Q: What does HISS+SOC give for Al4Mo in I4/m?
A: The near-Fermi-level density of states (DOS, window half-width ≈ 0.2 eV) is 0.362 states/eV per atom.

Task: estimate the r2SCAN meta-GGA result for Mg3Ti2O7 in Cmc21 (remark: signs depend on the cell's orientation).
Answer: ionic contribution to the Pockels coefficient r33 26.7 pm/V, ionic contribution to the Pockels coefficient r42 13.5 pm/V, ionic contribution to the Pockels coefficient r23 10.5 pm/V, ionic contribution to the Pockels coefficient r13 4.77 pm/V and ionic contribution to the Pockels coefficient r51 0.70 pm/V

Q: What does r2SCAN meta-GGA give for Al4Ir3Os in Im-3m?
A: The heat of formation is -1.0 eV atom⁻¹.

Task: estimate the r2SCAN meta-GGA result for Al2Au4Hf3 in C2/m.
Answer: shortest Au–Al bond length 2.55 Å, shortest Hf–Au bond length 2.94 Å and shortest Hf–Al bond length 2.97 Å

Task: estimate the r2SCAN+rVV10 result for FeAs2(101) on top of Ba3P4(110).
Answer: ideal work of separation 1.13 J m-2 and shortest nearest-neighbor distance across the interface 2.27 Å

Q: What does SCAN give for AlMo in P63/mmc?
A: The cell volume per atom is 15 Å³ per atom.

Task: estimate the r2SCAN meta-GGA result for GaInZn2Sr in Imm2.
Answer: cell volume per atom 22 Å³ per atom

Task: estimate the r2SCAN+U result for Am3U2O10 in C2/m.
Answer: average volume of uranium atoms by Bader partitioning 14.8 Å^3, average volume of americium atoms by Bader partitioning 16.0 Å^3 and average volume of oxygen atoms by Bader partitioning 12.1 Å^3

Q: What does r2SCAN meta-GGA give for Zr2Mg2BaO7 in I4/mmm?
A: The electron effective mass in the ab plane is 0.40 m0 and the effective mass of electrons along the crystallographic c axis is 9.6 m0.

Q: What does MS-B86bl give for CdMo3 in Pm-3n?
A: The near-Fermi-level density of states (DOS, window half-width ≈ 0.2 eV) is 0.570 states/eV per atom.

Task: estimate the r2SCAN meta-GGA result for CaGe2O5 in P-1 (at 300 K).
Answer: lattice thermal conductivity along the a axis 7.0 W/m-K, κ_ph ∥ b 7.2 W/m-K and κ_L along c 7.5 W/m-K

Task: estimate the r2SCAN meta-GGA result for Al4Ni2YLa in Amm2.
Answer: heat of formation -0.6 eV atom⁻¹

Task: estimate the r2SCAN meta-GGA result for X2-Lu2SiO5 in C2/c.
Answer: heat of formation -3.6 eV atom⁻¹

Task: estimate the phonons alone in PBEsol, at 300 K result for NbMo2 in I4/mmm.
Answer: electron λ_mfp(300 K) 18.2 nm

Task: estimate the DFT (PBEsol) result for Al2In4N5P in P3m1.
Answer: heat of formation -0.3 eV atom⁻¹

Task: estimate the PBEsol, with the gap widened to HSE06's result for N2S4O2 in P-1.
Answer: high-frequency dielectric constant with the band gap corrected to the HSE06 value 3.5 and static dielectric constant ε_0 with a scissor correction to the HSE06 gap 4.5

Task: estimate the r2SCAN+rVV10 result for Sr8PN2 in C2/m.
Answer: bare plasma frequency ω_pl 1.22 eV, Fermi velocity v_F (rms) 3.38 ×10⁵ m/s, ρλ 116 ×10⁻¹⁶ Ω m², ħω_p,min 0.85 eV, maximum plasma energy ħω_p 1.65 eV and product of resistivity and electron mean free path along the most favourable axis 68.2 ×10⁻¹⁶ Ω m²

Task: estimate the r2SCAN+rVV10 result for Ga2Se3 in I41md.
Answer: √⟨u_c²⟩ of Ga at 298 K 0.120 Å, rms displacement of Ga perpendicular to c at 298 K 0.117 Å, √⟨u_c²⟩ of Se at 298 K 0.121 Å and rms displacement of Se perpendicular to c at 298 K 0.141 Å

Q: What does DFT (PBEsol) give for the (010) surface plane of BiAs3Se6 in P21/m (5.7 Å slab)?
A: The mean nearest-neighbour distance is 2.447 Å, the slab thickness d between the centres of the outermost atoms is 4.521 Å and the minimum distance between any two atoms is 2.268 Å.

Task: estimate the r2SCAN+rVV10 result for ordered Hg0.5Zn0.5Se in Pna21 (T/K = 300).
Answer: κ_ph 0.76 W/m-K, k_L (no isotope scattering) 0.77 W/m-K, lattice thermal conductivity at a grain size of 100 nm 0.59 W/m-K, lattice thermal diffusivity α_L 0.49 mm²/s, volumetric heat capacity at constant volume 1.56 MJ/(m³ K) and heat-capacity-weighted mean anharmonic linewidth relative to frequency (%) 5.3

Task: estimate the DFT (PBEsol) result for the (110) surface of Fr2RbLuF6 in Fm-3m (13.6 Å film).
Answer: specific surface energy 0.2 J m-2

Q: What does r2SCAN meta-GGA give for Ta2Sr4O9 in P63/m?
A: The cell volume per atom is 16 Å³ per atom.

Task: estimate the r2SCAN meta-GGA result for Mn4ZrB2 in Cmmm.
Answer: 4d orbital population per Zr atom (occupied states) 3.0, occupied Zr 4d band center relative to the Fermi level -2.99 eV, 3d orbital population per Mn atom (occupied states) 5.7, occupied Mn 3d band center relative to the Fermi level -2.88 eV, 2p orbital population per B atom (occupied states) 2.8 and occupied B 2p band center relative to the Fermi level -3.60 eV

Task: estimate the r2SCAN+rVV10 result for CrMnSe4 in C2/m.
Answer: heat of formation -0.7 eV atom⁻¹